| Compound | Space group | Method | Result |
|---|---|---|---|
| Sc4As3Se | Cmmm | DFT (r2SCAN) | C11 169 GPa; C12 33.6 GPa; C13 69.3 GPa; C22 210 GPa; C23 33.8 GPa; C33 171 GPa |
| S | P3221 | r2SCAN+rVV10 | C11 20.1 GPa; C12 6.4 GPa; C13 6.2 GPa; C33 141 GPa; C44 7.8 GPa; C14 -3.4 GPa |
| DyPt2Si2 | P4/nmm, #129 | DFT (r2SCAN) | C11 242 GPa; C12 99.0 GPa; C13 152 GPa; C33 248 GPa; C44 67.3 GPa; C66 8.5 GPa |
| BaPdZn | P63/mmc | DFT (r2SCAN) | C11 78.1 GPa; C12 50.6 GPa; C13 32.2 GPa; C33 56.3 GPa; C44 21.5 GPa |
| C8H20S2Si2 | P-1, #2 | r2SCAN+rVV10 | C24 -4.3 GPa; C25 -0.5 GPa; C26 0.9 GPa; C34 1.5 GPa; C35 0.5 GPa; C36 0.0 GPa |
| BaSr2Ag4 | Immm | DFT (r2SCAN) | C11 42.4 GPa; C12 24.7 GPa; C13 21.9 GPa; C22 53.9 GPa; C23 28.0 GPa; C33 51.2 GPa |
| Ni3Cu | Pmmn | DFT (r2SCAN) | C11 369 GPa; C12 121 GPa; C13 118 GPa; C22 340 GPa; C23 159 GPa; C33 338 GPa |
| Nd(NO3)(SO4)·3H2O | P21/m, #11 | r2SCAN+rVV10 | C46 -3.6 GPa |